DFT results

GaTaO4 (I41md) by HSE06 → optical dielectric constant 4.40, real part of the refractive index 2.10, birefringence 0.066, below-gap reflectance 0.125, α$_{el}$ 8.25 Å³ per formula unit
Ag$_4$Ge$_2$S$_4$TeSe (No. 8), ε$_{biax}$ = +1% in the (001) plane by r2SCAN → longest center-to-vertex distance in the Ag coordination polyhedron 2.818 Å, ε$_⊥$ (normal to the (001) plane) -0.956 %
high-temperature monoclinic bismuth orthophosphate, magnesium at the bismuth position (MgBi) by r²SCAN with HSE06 band edges (remark: further charges may be stable) → PL FWHM (300 K, electron capture, initial charge 0) 0.76 eV
C$_7$H$_4$Cl$_4$FGaO (No. 11) by r²SCAN+rVV10 → formation energy relative to the convex hull 194 meV atom⁻¹, cohesive energy 4.75 eV/atom, volumetric mass density 1.99 g/cm^3
Sr2TaIr4Ge3 (P-4m2) by r2SCAN → shortest Ir–Ge bond length 2.49 Å, shortest Ta–Ir bond length 2.56 Å, shortest Sr–Ge bond length 3.24 Å
Mg$_2$ZnTe$_3$ (No. 36), temperature: 300, grain: 20 by HSE06 → component of the lattice thermal conductivity tensor along c at 300 K (DFT-HSE06, BTE) 10.65 W/mK
TiP$_2$O$_6$F$_2$ (No. 164), two-dimensional (2D) nanosheet, 3-layer by rVV10 → energy of cleavage 0.30 J/m2
Ba$_2$MgCuZn$_2$ (No. 72) by r2SCAN → V$_{zz}$ at the Zn nucleus 1.98 ×10²¹ V/m², asymmetry parameter of the electric field gradient at Zn 0.85, unsigned quadrupole coupling constant (QCC) of Zn 5.84 MHz, highest zero-field quadrupole resonance frequency of the Zn nuclei 1.58 MHz
Pb$_2$CaMoO$_6$ (No. 12), lattice parameters set to Ba$_2$CaMoO$_6$ values by PBEsol → lowest zone-center optical phonon frequency (negative if imaginary) -37.91 cm^-1
IrAg2LiCl8 (P2/m) by r²SCAN+rVV10 → calculated E$_g$ (with SOC) 0.00 eV
FeB-type TiSi (Pnma) by LDA → mean atomic volume 14.1 Å3/atom
Lu$_5$CdSc$_5$SiO$_{18}$ (No. 7) by r²SCAN0 → volumetric mass density 6.80 g/cm^3, E$_{hull}$ (compound itself excluded from the hull) 100 meV atom⁻¹
Ca$_5$Ge$_3$H (No. 140) by r2SCAN → elastic stiffness C11 93.9 GPa, elastic stiffness C12 19.1 GPa, elastic stiffness C13 29.8 GPa, elastic stiffness C33 67.7 GPa, elastic stiffness C44 37.3 GPa, elastic stiffness C66 35.9 GPa
Ba$_2$ZnRhO$_6$ (No. 225) by r²SCAN and HSE06 → highest polar LO phonon frequency 661 cm^-1
Tl$_2$AgUSe$_4$ (No. 10) by HSE06 → calculated VBM–CBM gap 0.84 eV
Sr$_4$RuO$_6$ (No. 167) by r2SCAN → volumetric mass density 5.59 g/cm^3, E$_{hull}$ (compound itself excluded from the hull) -2 meV atom⁻¹, cohesive energy 5.36 eV/atom
CdH$_4$O$_2$Br$_2$ (No. 12) by DSH → calculated VBM–CBM gap 6.37 eV
CsLiCdO$_2$ (No. 156) by r2SCAN → average electron effective mass 0.32 m₀
MgRhPdGa (No. 216) by r2SCAN → elastic stiffness C11 157 GPa, elastic stiffness C12 155 GPa, elastic stiffness C44 85.2 GPa
Hf$_4$SiC$_2$As (No. 187) by PET-OMat-S (machine-learned potential) → stiffness matrix element C44 129.9 GPa, VRH Poisson's ratio 0.252, longitudinal sound velocity v$_l$ (polycrystalline) 5.200 km/s, polycrystalline transverse sound velocity 2.993 km/s, Θ$_D$ (elastic) 394.5 K
BaPb$_2$O$_2$Te (No. 11) by r²SCAN+rVV10 → number of electrons in occupied 5p states per Ba atom 5.9, barium 5p band centre (filled states only, valence band top at zero) -11.75 eV, number of electrons in occupied 6s states per Pb atom 1.8, lead 6s band centre (filled states only, valence band top at zero) -6.75 eV, number of electrons in occupied 6p states per Pb atom 1.4, lead 6p band centre (filled states only, valence band top at zero) -2.79 eV
Al$_4$O$_2$(BO$_4$)(BO$_3$) (No. 36) by HSE06 → calculated direct gap E$_g$^dir 6.80 eV, volumetric mass density 3.05 g/cm^3, E$_{hull}$ (compound itself excluded from the hull) 56 meV atom⁻¹
Ca$_2$Rh$_4$ZnAs$_3$ (No. 115) by r2SCAN → mean atoms-in-molecules (AIM) basin volume for Ca 13.2 Å^3, mean atoms-in-molecules (AIM) basin volume for Rh 19.8 Å^3, mean atoms-in-molecules (AIM) basin volume for Zn 13.4 Å^3, mean atoms-in-molecules (AIM) basin volume for As 18.9 Å^3
Fe$_3$ZnAl$_4$ (No. 123) by r2SCAN → bare intraband plasma frequency ħω_p 3.58 eV, lowest principal unscreened plasma frequency 3.52 eV, lowest-energy plasmon 17.36 eV, solar energy absorption of an opaque layer 45 %, light transmittance τ$_v$ of a 10 nm layer 19 %, width of the hyperbolic frequency range 0.00 eV
BaPtZn2 (R3m) by r2SCAN → formation energy -0.60 eV/atom
LiBa$_2$ReN$_4$ (No. 11), manganese at the lithium position (MnLi), in the growth limit that most favours this defect by r²SCAN with HSE06 band edges (remark: further charges may be stable) → ΔE$_f$(q = +3) with the Fermi energy at the VBM -3.01 eV, ΔE$_f$(q = +2) with the Fermi energy at the VBM -2.65 eV, ΔE$_f$(q = +1) with the Fermi energy at the VBM -2.17 eV, ΔE$_f$(q = 0) with the Fermi energy at the VBM 0.46 eV
BiAsO3 (P21/c) by r²SCAN+rVV10 → elastic stiffness C44 20.6 GPa, elastic stiffness C55 34.3 GPa, elastic stiffness C66 35.7 GPa, elastic stiffness C15 -14.7 GPa, elastic stiffness C25 -5.3 GPa, elastic stiffness C35 -13.8 GPa
B2 IrAl (No. 221) by r2SCAN → interband part of Im ε(ω) at a photon energy of 3 eV 11, interband part of Im ε(ω) at a photon energy of 5 eV 8.4
T′-neodymium copper oxide, r2SCAN+U relaxed structure by CAM-B3LYP (remark: 4f levels left out) → calculated VBM–CBM gap 5.31 eV
SnPbAs$_2$ (No. 160) by HISS → calculated VBM–CBM gap 0.00 eV
Ni6ErSi4 (P-6m2) by r²SCAN with the coupling to phonons → Sommerfeld coefficient γ (r2SCAN, SOC-corrected where applicable) 17.58 mJ/(mol K²)
Ru$_4$Co$_2$NiAl$_7$ (No. 12) by PET-OMat-S (machine-learned potential) → G$_{Hill}$ 109.8 GPa, Hill Young's modulus E$_H$ 275.3 GPa, VRH Poisson's ratio 0.253, longitudinal sound velocity v$_l$ (polycrystalline) 6.829 km/s, polycrystalline transverse sound velocity 3.926 km/s, Θ$_D$ (elastic) 554.8 K